Q: What does HSE06 + SOC give for electrons in the conduction band of Sr2AuSb [Fm-3m, No. 225]?
A: The maximum PF/τ at 300 K is 46 ×10¹⁰ W/(m K² s), the maximum PF/τ at 600 K is 120 ×10¹⁰ W/(m K² s) and the maximum PF/τ at 900 K is 170 ×10¹⁰ W/(m K² s).

Q: What does HSE06 + SOC give for holes in CdIn4P4S [R3m]?
A: The maximum PF/τ at 300 K is 4.8 ×10¹⁰ W/(m K² s).

Q: What does HSE06 + SOC give for electrons in the conduction band of MgInGaF6 [P312, No. 149]?
A: The maximum PF/τ at 300 K is 15 ×10¹⁰ W/(m K² s), the maximum PF/τ at 600 K is 37 ×10¹⁰ W/(m K² s) and the maximum PF/τ at 900 K is 56 ×10¹⁰ W/(m K² s).

Task: estimate the r2SCAN + SOC result for holes in Ag2Zn2TeO6 [C2/m] (remark: The undoped crystal's own electrons and holes change the coefficient by 10 μV/K or more up to 10¹⁸ per cm³ at 900 K, and the second set's often at heavier doping and lower temperature too. Those values hang on the gap, and on giving electrons and holes the same relaxation time. r2SCAN usually makes a gap too narrow. HSE06 gives these bands a gap of 2.12 eV).
Answer: maximum PF/τ at 300 K 9.9 ×10¹⁰ W/(m K² s), maximum PF/τ at 600 K 21 ×10¹⁰ W/(m K² s) and maximum PF/τ at 900 K 29 ×10¹⁰ W/(m K² s)